First-principles data

Calculations on hexagonal ScIrSn [P-62m, no. 189] with r2SCAN meta-GGA yield an absorption of a small sphere in water (400 to 700 nm) of 9.6 μm²/μm³ and an absorption of a small sphere in water (700 to 1350 nm) of 6.2 μm²/μm³.
With r²SCAN+U, we obtain for monoclinic Cs2PuV3F12 [C2/m, no. 12] a sizes of spin moments (with spin-orbit coupling, Pu) of 4.24 μB, a sizes of spin moments (with spin-orbit coupling, V) of 2.02 μB and a net spin moment (with spin-orbit coupling) of 12.85 μB per formula unit.
Calculations on Y2PdAu8 [Immm] with r2SCAN meta-GGA yield an energy of formation of -0.51 eV per atom.
Calculations on Cs3KCo2Cl8 [P-3m1] with r²SCAN+U+rVV10 yield a distance to the next valence band of its spin of 0.00 eV.
Calculations on monoclinic K3CaV2O8 [C2/m, no. 12] with r²SCAN shifted to the HSE06 gap yield a refractive index at 589 nm (along b) of 1.86, a refractive index at 589 nm (at 17° from c) of 1.86 and a refractive index at 589 nm (at 23° from a) of 2.39.
Calculations on O on the Se site in monoclinic Ba2B4Se13 [P21/c, no. 14] (Wyckoff position 4e (0.09, 0.12, 0.49), at the chemical potential limit most favorable to the defect) with r²SCAN with HSE06 band edges (remark: further charges may be stable) yield a formation energy with Fermi level in mid gap of 0.98 eV.
With GW (G0W0 from r²SCAN), we obtain for elpasolite Cs2KScCl6 a calculated least direct gap of 7.71 eV, a quasiparticle weight at valence top of 0.79, a quasiparticle weight at conduction bottom of 0.77, a calculated band gap with spin-orbit coupling of 7.68 eV and a calculated least direct gap with spin-orbit coupling of 7.68 eV.
Calculations on orthorhombic Cs2LiTiSb2 [Ibam, no. 72] with r²SCAN+rVV10 yield a mean electron mass of 1.20 electron masses.
With HSE06 hybrid DFT, we obtain for cubic TiAl3 (111) (t_film = 9.1 Å) a calculated band gap of 0.00 eV. As measured, bulk TiAl3 (phase not stated) has a band gap of 0 eV (metallic, no gap).
Calculations on PtSi3P2 [P1] with r2SCAN meta-GGA yield an elastic constant (C44) of 92.3 GPa, an elastic constant (C55) of 124 GPa, an elastic constant (C66) of 112 GPa, an elastic constant (C14) of 11.8 GPa, an elastic constant (C15) of 2.4 GPa and an elastic constant (C16) of -12.0 GPa.
With r²SCAN + SOC, we obtain for holes in monoclinic SrGa2SiO6 [C2/c, no. 15] a Seebeck coefficient at 600 K (doping 1e+18 per cm³) of 715 μV/K, a Seebeck coefficient at 600 K (doping 1e+19 per cm³) of 517 μV/K, a Seebeck coefficient at 600 K (doping 1e+20 per cm³) of 321 μV/K and a Seebeck coefficient at 600 K (doping 1e+21 per cm³) of 140 μV/K.
With GGA-PBEsol, we obtain for SrCd2As2 [P-3m1] (-0.8% uniaxial strain along [0001]) (remark: without LO-TO splitting) a top optical phonon of 170 cm⁻¹.
With r²SCAN+rVV10, we obtain for hexagonal Rb5AgAs2 [P63/mmc, no. 194] an electron mass (in the ab plane) of 0.28 m_e and an electron mass (along c) of 0.19 m_e.
Calculations on Sc3Si5 [P-62m] with r2SCAN meta-GGA yield a plasma energy (a) of 3.5 eV and a plasma energy (c) of 3.4 eV.
With HSE06 hybrid DFT, we obtain for C on the Ti site in rutile TiO2 a transition level above valence band (+4/0) of 0.89 eV and a transition level below conduction band (+4/0) of 2.51 eV.
With HSE06 hybrid DFT, we obtain for rhombohedral MgScHfTiO6 [R3, no. 146] a calculated least direct gap of 2.70 eV.
With r²SCAN+rVV10, we obtain for monoclinic Tl3Y2PuSe6 [C2/m, no. 12] an energy above hull of 0.0 meV/atom, a cohesive energy of 4.51 eV/atom, a density of 7.20 g/cm³ and a formation energy with spin-orbit coupling of -1.492 eV/atom.
With r²SCAN with HSE06 band edges, we obtain for Cl on the O site in zircon-type ScPO4 (at the defect's most favorable μ limit) a formation energy with Fermi level in mid gap of 2.88 eV.
With r²SCAN with HSE06's shift, we obtain for non-crystalline 68HfO2·17TiO2·15SiO2 (remark: a learned potential made the glass) a calculated Tauc gap of 4.393 eV and a refractive index at 633 nm of 2.059.
Calculations on the interface of AlAs0.5625P0.25Sb0.1875 with Ge on Ge(110) with HSE06 + SOC yield a hole barrier from the first layer into the second of -0.945 eV, a calculated first layer's gap of 1.558 eV and a calculated second layer's gap of 0.716 eV.
Calculations on a neutral Al-site vacancy in cubic Ti6Al2O [Fm-3m, no. 225] (36-atom supercell, referenced to the pure elements) with DFT-LDA (remark: doubtful: it includes the strain energy of another functional's geometry) yield a defect formation energy of 4.32 eV.
Calculations on orthorhombic HfMnGa2 [Pnma, no. 62] with r2SCAN meta-GGA yield a mean Bader charge (Hf) of 1.33 e, a mean Bader charge (Mn) of 0.05 e and a mean Bader charge (Ga) of -0.69 e.
Calculations on rhombohedral Ba3GdLuS6 [R-3c, no. 167] with r²SCAN+rVV10 yield a net moment of 0.64 μB per atom.
Calculations on Cs2H2S [C2/c] with r2SCAN meta-GGA yield a lowest optical phonon at the zone centre (negative if imaginary) of 31.67 cm⁻¹, a mean electronic relative permittivity of 3.428 and a long-wavelength refractive index (mean over directions) of 1.852.